O7SSrTa (P-1) / DFT (r2SCAN) / unit cell volume (Z = 8) 1062 Å³
B2La3LiO8 (P-3m1) / DFT (r2SCAN) / unit cell volume (14 atoms) 154.4 Å³
PSSe2Y4 (P2/m) / TPSS / unit cell volume (Z = 1) 183.5 Å³
Ba2O5W (Pnma) / r²SCAN+rVV10 / unit cell volume 482.9 Å³ / number of formula units Z 4